formula, space group, case, functional, smallest principal hole effective mass (HSE06) [m_e], HSE06-calculated hole mass mh along the highest-mass direction [m_e], assured hole density-of-states effective mass (HSE06) [m_e], p-type Fermi surface complexity factor calculated with the HSE06 hybrid functional, assured hole Fermi surface complexity factor (HSE06), minimum vertical separation between the two highest valence bands near the VBM (HSE06) [eV]
Ge5Te6, P-31c, carriers: holes, HSE06, 0.33, 0.82, 0.93, 2.2, 2.2, 0.00
YLaTe₃, Fddd, carriers: holes, HSE06, 0.34, 0.74, 0.42, 0.8, 0.8, 0.09